Simulation summary

Task: estimate the r²SCAN with HSE06 band edges result for N on O's site in Sr2ZnWO6 [P21/c] (site 4e at 0.27 0.72 0.03) (remark: The perfect crystal gains by a distortion that a defect or a carrier set off in another calculation, so it is probably unstable at 0 K, and these numbers are for the undistorted form).
Answer: no-phonon line energy for electron trapping by the defect in charge state 0 2.98 eV, relaxation energy E_rel (electron capture, initial charge 0) 1.50 eV, average phonon energy ⟨ħω⟩ for electron trapping at a defect of charge 0 52 meV, Huang–Rhys factor (lower bound) for electron capture in the 0 charge state 28.7, classical barrier for electron capture by multiphonon emission at a center of charge 0 0.37 eV and peak photon energy emitted if electron capture by the 0 charge state is radiative 1.49 eV

Task: estimate the r²SCAN with HSE06 band edges result for N on O's site in ZrGeO4 [I41/a].
Answer: no-phonon line energy for electron trapping by the defect in charge state 0 3.44 eV, average phonon energy ⟨ħω⟩ for electron trapping at a defect of charge 0 55 meV and peak photon energy emitted if electron capture by the 0 charge state is radiative 2.29 eV

Task: estimate the HSE result for Nb_Hf in triclinic Hf3TiO8 [P-1] (Wyck. 2i, x/a = 0.22, y/b = 0.79, z/c = 0.77) (remark: further charges may be stable).
Answer: zero-phonon line for hole capture in charge state 0 3.75 eV, lattice relaxation energy for hole capture by the 0 charge state 0.81 eV, mean phonon energy ħω for hole capture at q = 0 82 meV, Huang–Rhys factor S (lower bound, hole capture, q = 0) 9.9, crossing-point barrier for nonradiative multiphonon hole capture by the center in charge state 0 2.68 eV and photoluminescence peak energy for radiative recombination of a valence-band hole with the defect in charge state 0 2.94 eV

Task: estimate the r²SCAN with HSE06 band edges result for As_Ge in trigonal potassium hexafluorogermanate (remark: further charges may be stable).
Answer: zero-phonon line for hole capture in charge state -1 5.59 eV, lattice relaxation energy for hole capture by the -1 charge state 2.04 eV, mean phonon energy ħω for hole capture at q = -1 51 meV, Huang–Rhys factor S (lower bound, hole capture, q = -1) 40.0, crossing-point barrier for nonradiative multiphonon hole capture by the center in charge state -1 1.55 eV and photoluminescence peak energy for radiative recombination of a valence-band hole with the defect in charge state -1 3.55 eV

Q: What does HSE give for Sn_Se in alpha-tin selenide [Pnma]?
A: The zero-phonon line for hole capture in charge state -1 is 0.60 eV, the lattice relaxation energy for hole capture by the -1 charge state is 0.16 eV, the mean phonon energy ħω for hole capture at q = -1 is 12 meV, the Huang–Rhys factor S (lower bound, hole capture, q = -1) is 13.6, the crossing-point barrier for nonradiative multiphonon hole capture by the center in charge state -1 is 0.31 eV and the photoluminescence peak energy for radiative recombination of a valence-band hole with the defect in charge state -1 is 0.44 eV.

Q: What does DD-RSH-CAM give for F_Se in 2H-molybdenum diselenide?
A: The no-phonon line energy for electron trapping by the defect in charge state +1 is 0.86 eV, the relaxation energy E_rel (electron capture, initial charge +1) is 0.33 eV, the average phonon energy ⟨ħω⟩ for electron trapping at a defect of charge +1 is 14 meV, the Huang–Rhys factor (lower bound) for electron capture in the +1 charge state is 23.2, the classical barrier for electron capture by multiphonon emission at a center of charge +1 is 0.21 eV and the peak photon energy emitted if electron capture by the +1 charge state is radiative is 0.53 eV.

Q: What does r²SCAN with HSE06 band edges give for F on O's site in Ca2PtSnO6 [P21/c] (site 4e at 0.14 0.2 0.45) (remark: further charges may be stable)?
A: The zero-phonon line for hole capture in charge state 0 is 1.94 eV, the lattice relaxation energy for hole capture by the 0 charge state is 0.88 eV, the mean phonon energy ħω for hole capture at q = 0 is 56 meV, the Huang–Rhys factor S (lower bound, hole capture, q = 0) is 15.5, the crossing-point barrier for nonradiative multiphonon hole capture by the center in charge state 0 is 0.33 eV and the photoluminescence peak energy for radiative recombination of a valence-band hole with the defect in charge state 0 is 1.07 eV.

Q: What does r²SCAN+rVV10 with HSE06 band edges give for O_Se in antifluorite sodium selenide?
A: The no-phonon line energy for electron trapping by the defect in charge state +1 is 2.44 eV, the relaxation energy E_rel (electron capture, initial charge +1) is 0.83 eV, the average phonon energy ⟨ħω⟩ for electron trapping at a defect of charge +1 is 21 meV, the Huang–Rhys factor (lower bound) for electron capture in the +1 charge state is 38.7, the classical barrier for electron capture by multiphonon emission at a center of charge +1 is 0.78 eV and the peak photon energy emitted if electron capture by the +1 charge state is radiative is 1.61 eV.

Task: estimate the r²SCAN with HSE06 band edges result for Mg vacancy in Ca2Mg(PO4)2·2H2O [P-1] (remark: further charges may be stable).
Answer: no-phonon line energy for electron trapping by the defect in charge state -1 5.11 eV, relaxation energy E_rel (electron capture, initial charge -1) 2.11 eV, average phonon energy ⟨ħω⟩ for electron trapping at a defect of charge -1 101 meV, Huang–Rhys factor (lower bound) for electron capture in the -1 charge state 20.9, classical barrier for electron capture by multiphonon emission at a center of charge -1 1.06 eV and peak photon energy emitted if electron capture by the -1 charge state is radiative 3.00 eV

Task: estimate the r²SCAN+rVV10 with HSE06 band edges result for Nd on Zn's site in defect chalcopyrite ZnGa2Te4 [I-4].
Answer: zero-phonon line for hole capture in charge state 0 1.41 eV, lattice relaxation energy for hole capture by the 0 charge state 0.39 eV, mean phonon energy ħω for hole capture at q = 0 13 meV, Huang–Rhys factor S (lower bound, hole capture, q = 0) 29.5, crossing-point barrier for nonradiative multiphonon hole capture by the center in charge state 0 0.67 eV and photoluminescence peak energy for radiative recombination of a valence-band hole with the defect in charge state 0 1.02 eV

Task: estimate the r²SCAN with HSE06 band edges result for V_Ti in tetragonal Ba2HfTiO6 [P4mm] (remark: further charges may be stable).
Answer: no-phonon line energy for electron trapping by the defect in charge state 0 2.44 eV and classical barrier for electron capture by multiphonon emission at a center of charge 0 0.00 eV

Task: estimate the r²SCAN+rVV10 with HSE06 band edges result for F_S in tetragonal Ga2TeS2 [I41md].
Answer: no-phonon line energy for electron trapping by the defect in charge state 0 1.86 eV and relaxation energy E_rel (electron capture, initial charge 0) 1.34 eV

Q: What does r²SCAN with HSE06 band edges give for Zr_Sc in monoclinic Ba2Sc2(B2O5)(BO3)2 [C2/c] (4c site (0.25, 0.25, 0)) (remark: further charges may be stable)?
A: The zero-phonon line for hole capture in charge state 0 is 4.40 eV, the lattice relaxation energy for hole capture by the 0 charge state is 1.00 eV, the mean phonon energy ħω for hole capture at q = 0 is 90 meV, the Huang–Rhys factor S (lower bound, hole capture, q = 0) is 11.1, the crossing-point barrier for nonradiative multiphonon hole capture by the center in charge state 0 is 2.89 eV and the photoluminescence peak energy for radiative recombination of a valence-band hole with the defect in charge state 0 is 3.40 eV.

Task: estimate the r²SCAN with HSE06 band edges result for N_O in cubic SrCa3O4 [Pm-3m] (Wyck. 1b, frac. coords. 0.5 0.5 0.5).
Answer: no-phonon line energy for electron trapping by the defect in charge state 0 2.90 eV, relaxation energy E_rel (electron capture, initial charge 0) 0.91 eV, average phonon energy ⟨ħω⟩ for electron trapping at a defect of charge 0 49 meV and peak photon energy emitted if electron capture by the 0 charge state is radiative 2.00 eV

Task: estimate the r²SCAN with HSE06 band edges result for V_Ga in tetragonal Ti2Ni2GaSb [I-42d] (remark: further charges may be stable).
Answer: zero-phonon line for hole capture in charge state 0 0.41 eV, lattice relaxation energy for hole capture by the 0 charge state 0.09 eV, photoluminescence peak energy for radiative recombination of a valence-band hole with the defect in charge state 0 0.32 eV and luminescence band width at 300 K for capture of a hole by the defect with charge 0 0.16 eV

Task: estimate the r²SCAN with HSE06 band edges result for Ti on Zn's site in LiNbO3-type ZnTiO3 [R3c] (remark: further charges may be stable).
Answer: zero-phonon line for hole capture in charge state +1 3.50 eV, lattice relaxation energy for hole capture by the +1 charge state 0.57 eV, mean phonon energy ħω for hole capture at q = +1 80 meV, Huang–Rhys factor S (lower bound, hole capture, q = +1) 7.1, crossing-point barrier for nonradiative multiphonon hole capture by the center in charge state +1 3.79 eV and photoluminescence peak energy for radiative recombination of a valence-band hole with the defect in charge state +1 2.93 eV

Q: What does r²SCAN with HSE06 band edges give for F_O in Sr-hardystonite (strontium zinc silicate) (4e site (0.36, 0.86, 0.74))?
A: The zero-phonon line for hole capture in charge state -1 is 4.45 eV, the lattice relaxation energy for hole capture by the -1 charge state is 1.68 eV, the mean phonon energy ħω for hole capture at q = -1 is 62 meV, the Huang–Rhys factor S (lower bound, hole capture, q = -1) is 26.9, the crossing-point barrier for nonradiative multiphonon hole capture by the center in charge state -1 is 1.15 eV and the photoluminescence peak energy for radiative recombination of a valence-band hole with the defect in charge state -1 is 2.78 eV.

Q: What does r²SCAN+rVV10 with HSE06 band edges give for Ni_Zn in monoclinic Zn3Te2Se [Cc] (on the 4a site, fractional coordinates 0.0, 0.24, 0.52)?
A: The zero-phonon line for hole capture in charge state -1 is 1.33 eV, the lattice relaxation energy for hole capture by the -1 charge state is 0.14 eV, the photoluminescence peak energy for radiative recombination of a valence-band hole with the defect in charge state -1 is 1.19 eV and the luminescence band width at 300 K for capture of a hole by the defect with charge -1 is 0.20 eV.

Task: estimate the r²SCAN with HSE06 band edges result for V_Zn in trigonal MgZn4Se5 [P3m1] (Wyckoff position 1b at (1/3, 2/3, 0.7)).
Answer: no-phonon line energy for electron trapping by the defect in charge state -1 1.34 eV, relaxation energy E_rel (electron capture, initial charge -1) 0.37 eV, average phonon energy ⟨ħω⟩ for electron trapping at a defect of charge -1 22 meV, Huang–Rhys factor (lower bound) for electron capture in the -1 charge state 16.4, classical barrier for electron capture by multiphonon emission at a center of charge -1 0.64 eV and peak photon energy emitted if electron capture by the -1 charge state is radiative 0.97 eV

Q: What does r²SCAN with HSE06 band edges give for C_P in trigonal RbNaZn2P2 [P-3m1]?
A: The no-phonon line energy for electron trapping by the defect in charge state 0 is 1.22 eV, the relaxation energy E_rel (electron capture, initial charge 0) is 0.30 eV, the average phonon energy ⟨ħω⟩ for electron trapping at a defect of charge 0 is 26 meV, the Huang–Rhys factor (lower bound) for electron capture in the 0 charge state is 11.6, the classical barrier for electron capture by multiphonon emission at a center of charge 0 is 0.71 eV and the peak photon energy emitted if electron capture by the 0 charge state is radiative is 0.92 eV.

Q: What does r²SCAN with HSE06 band edges give for interstitial P in chalcopyrite MgSiP2 [I-42d]?
A: The zero-phonon line for hole capture in charge state 0 is 1.01 eV and the lattice relaxation energy for hole capture by the 0 charge state is 0.63 eV.

Q: What does r²SCAN with HSE06 band edges give for Al_C in 24R-silicon carbide (on the 3a site, fractional coordinates 0, 0, 0.24) (remark: further charges may be stable)?
A: The zero-phonon line for hole capture in charge state -1 is 2.25 eV, the lattice relaxation energy for hole capture by the -1 charge state is 0.32 eV, the mean phonon energy ħω for hole capture at q = -1 is 91 meV, the Huang–Rhys factor S (lower bound, hole capture, q = -1) is 3.5, the crossing-point barrier for nonradiative multiphonon hole capture by the center in charge state -1 is 2.97 eV and the photoluminescence peak energy for radiative recombination of a valence-band hole with the defect in charge state -1 is 1.94 eV.

Q: What does r²SCAN with HSE06 band edges give for Mg_La in tetragonal BaLa2PdO5 [P4/mbm] (remark: further charges may be stable)?
A: The no-phonon line energy for electron trapping by the defect in charge state 0 is 3.60 eV, the relaxation energy E_rel (electron capture, initial charge 0) is 0.74 eV, the average phonon energy ⟨ħω⟩ for electron trapping at a defect of charge 0 is 64 meV, the Huang–Rhys factor (lower bound) for electron capture in the 0 charge state is 11.5, the classical barrier for electron capture by multiphonon emission at a center of charge 0 is 2.76 eV and the peak photon energy emitted if electron capture by the 0 charge state is radiative is 2.86 eV.

Task: estimate the r²SCAN+rVV10 with HSE06 band edges result for Ni on Hf's site in KAgHfTe2Se [P21/m] (remark: further charges may be stable).
Answer: no-phonon line energy for electron trapping by the defect in charge state -1 0.34 eV, relaxation energy E_rel (electron capture, initial charge -1) 0.17 eV, average phonon energy ⟨ħω⟩ for electron trapping at a defect of charge -1 13 meV, Huang–Rhys factor (lower bound) for electron capture in the -1 charge state 12.4 and classical barrier for electron capture by multiphonon emission at a center of charge -1 0.05 eV